monoclinic praseodymium rhenium oxide (Pr₃ReO₈) (P2₁/c) by r2SCAN shifted to the HSE06 gap => refractive index at long wavelengths 2.31, electronic permittivity 5.34, refractive index at 589 nm 2.44, birefringence at long wavelengths 0.040, birefringence at 589 nm 0.049, Abbe number 12
triclinic C₁₈H₁₉NO (P-1) by r2SCAN+rVV10 shifted to the HSE06 gap => refractive index at long wavelengths 1.76, electronic permittivity 3.10, refractive index at 589 nm 1.82, birefringence at long wavelengths 0.286, birefringence at 589 nm 0.350, Abbe number 18
monoclinic cesium scandium neptunium selenide (Cs₃ScNp₂Se₆) (C2/m) by r2SCAN+rVV10 shifted to the HSE06 gap => refractive index at long wavelengths 2.46, electronic permittivity 6.03, refractive index at 589 nm 2.83, birefringence at long wavelengths 0.320, birefringence at 589 nm 0.636, onset of direct absorption at 1 per μm 1.66 eV
cubic rubidium lithium iron fluoride (Rb₂LiFeF₆) (Fm-3m) by r2SCAN+U shifted to the HSE06 gap => refractive index at long wavelengths 1.52, electronic permittivity 2.30, refractive index at 589 nm 1.53, Abbe number 60, onset of direct absorption at 1 per μm 6.07 eV, calculated onset above band gap 0.92 eV
monoclinic calcium lead bromide (CaPbBr₄) (P2/m) by r2SCAN+rVV10 shifted to the HSE06 gap => refractive index at long wavelengths 2.00, electronic permittivity 4.00, refractive index at 589 nm 2.07, birefringence at long wavelengths 0.089, birefringence at 589 nm 0.100, Abbe number 20
orthorhombic strontium lead nickel oxide (Sr₂PbNiO₅) (Cmc2₁) by r2SCAN+U shifted to the HSE06 gap => refractive index at long wavelengths 2.13, electronic permittivity 4.52, refractive index at 589 nm 2.24, birefringence at long wavelengths 0.160, birefringence at 589 nm 0.300, onset of direct absorption at 1 per μm 1.82 eV
C12H16N2OS (P-1) by r2SCAN+rVV10 shifted to the HSE06 gap => refractive index at long wavelengths 1.74, electronic permittivity 3.04, refractive index at 589 nm 1.78, birefringence at long wavelengths 0.113, birefringence at 589 nm 0.124, Abbe number 25
trigonal sodium calcium plutonium bromide (NaCaPuBr₆) (P-31c) by r2SCAN+rVV10 shifted to the HSE06 gap => refractive index at long wavelengths 1.73, electronic permittivity 2.98, refractive index at 589 nm 1.75, birefringence at long wavelengths 0.027, birefringence at 589 nm 0.030, Abbe number 42
C14H8CdN4O4 (P21/c) by r2SCAN+rVV10 shifted to the HSE06 gap => refractive index at long wavelengths 1.82, electronic permittivity 3.30, refractive index at 589 nm 1.86, birefringence at long wavelengths 0.251, birefringence at 589 nm 0.285, Abbe number 23
tetragonal ordered Ga₀.₅Al₀.₅Sb (P-4m2) by r2SCAN+rVV10 shifted to the HSE06 gap => refractive index at long wavelengths 3.40, electronic permittivity 11.5, refractive index at 589 nm 4.21, birefringence at long wavelengths 0.003, birefringence at 589 nm 0.034, onset of direct absorption at 1 per μm 1.32 eV
tetragonal Ba-Sn compound Ba₃Sn₂ (P4₃2₁2) by r2SCAN shifted to the HSE06 gap => refractive index at long wavelengths 4.27, electronic permittivity 18.3, refractive index at 589 nm 3.42, birefringence at long wavelengths 0.073, birefringence at 589 nm 0.438, onset of direct absorption at 1 per μm 0.92 eV
monoclinic C₁₄H₁₉NO₂ (P2₁) by r2SCAN+rVV10 shifted to the HSE06 gap => refractive index at long wavelengths 1.68, electronic permittivity 2.81, refractive index at 589 nm 1.70, birefringence at long wavelengths 0.159, birefringence at 589 nm 0.184, Abbe number 36